DFT results

We ran r2SCAN+rVV10 on the Ag(111)/NiCl2(0001) interface (remark: this method failed a lab check: work of separation) and found that its work of separation per unit area is 0.481 J m⁻². We ran r2SCAN on CsIO4 (Pnma) and found that its high-frequency edge of the phonon DOS is 885 cm-1, its highest long-wavelength LO phonon frequency ωLO is 885 cm-1, its centroid of the phonon DOS is 300 cm-1, its Debye temp. (from avg. phonon frequency) is 576 K, its largest phonon DOS gap is 478 cm-1 and its ZPE is 55.9 meV atom⁻¹. We ran r2SCAN+rVV10 with HSE06 band edges on substitutional Ce on the In site in ordered InAs0.75P0.25 (P-43m) (under the most favorable growth conditions for the defect) and found that its defect formation energy E^f for a mid-gap Fermi level is 2.11 eV. We ran r2SCAN+rVV10 on CN2Zn (I-4m2) and found that its total magnetic moment per atom is 0.00 μB/atom. When a (110)-oriented intermetallic Ti5Ru4Zn surface (P4/mmm) (8.6 Å thick) is calculated with r2SCAN, the average distance from each atom to its closest neighbor is 2.570 Å, the slab thickness between the outermost nuclei is 6.636 Å and the smallest interatomic separation is 2.475 Å. We ran r2SCAN on lanthanum lutetium oxide (LaLu3O6) (Pmn2_1) and found that its frequency of the lowest Γ-point optical mode (negative values denote imaginary frequencies) is 48.34 cm-1, its one-third of the trace of the high-frequency dielectric tensor is 4.572 and its zero-frequency electronic refractive index (directional average) is 2.138. We ran r2SCAN on F7GeK3 (P4/mbm) and found that its number of 3p electrons per potassium atom in filled states is 6.0, its band center ε_3p − E_VBM of occupied K states is -10.46 eV, its number of 4s electrons per germanium atom in filled states is 0.5, its band center ε_4s − E_VBM of occupied Ge states is -7.78 eV, its number of 4p electrons per germanium atom in filled states is 0.7 and its band center ε_4p − E_VBM of occupied Ge states is -5.10 eV. We ran r2SCAN on Al24CO48Se3Sr16 (F-43m) and found that its volume per atom is 17.4 Å^3/atom. We ran r2SCAN+rVV10 on the fcc Co(111)/Bi2Te2Se(0001) interface and found that its shortest film–substrate distance is 2.65 Å. When Li2MnO2F (P-1) is calculated with r2SCAN+U, the electron effective mass m* is 2.90 m_e. When Bi2Co5Si10 (P-3m1) (NM calculation) is calculated with r2SCAN+rVV10, the calculated energy gap is 0.00 eV. When AsBaCuS3 (Pbam) is calculated with r2SCAN, the average Ba Bader charge is 1.50 e, the average Cu Bader charge is 0.50 e, the average As Bader charge is 0.78 e and the average S Bader charge is -0.93 e.